At the r2SCAN+U level, Fe5V3O12 (space group C2, no. 5) shows a density of 4.74 g/cm³.
At the DFT-r2SCAN level, antimony pentoxide (Sb2O5) (space group C2/c, no. 15) shows a density of 6.65 g/cm³, an energy above competing phases of -127 meV/atom and a cohesive energy of 4.17 eV/atom. Experimentally, it has a density of 6.7 g/cm³ and a cohesive energy of 4.2 eV per atom.
At the DFT-r2SCAN level, Ba3Ti2O7 (space group C2, no. 5) shows a density of 4.85 g/cm³, an energy above competing phases of 74 meV/atom and a cohesive energy of 6.21 eV/atom.
According to DFT-r2SCAN, KCu4Te3S (space group R-3m) has a density of 4.73 g/cm³, a cohesive energy of 3.24 eV/atom and a states at Fermi level of 0.51 per eV per atom.
At the DFT-r2SCAN level, RaBaF4 (space group R-3m, no. 166) shows a density of 5.85 g/cm³ and an energy above competing phases of 4 meV/atom.
At the DFT-r2SCAN level, Cs2Zn3Se4 (space group Ibam, no. 72) shows a density of 4.97 g/cm³, an energy above competing phases of -36 meV/atom and a cohesive energy of 2.87 eV/atom.
At the r2SCAN+rVV10 level, PtAg3 (space group R-3m, no. 166) shows a density of 13.26 g/cm³, a cohesive energy of 3.95 eV/atom and a states at Fermi level of 0.322 per eV per atom.
According to r2SCAN+rVV10, CsCl-type PdAl has a density of 7.86 g/cm³, an energy above competing phases of 34 meV/atom, a cohesive energy of 4.98 eV/atom and a states at Fermi level of 0.30 per eV per atom. In experiments on it, the density is 7.812 g/cm³ (cubic, phase stable above 1128 K, X-ray).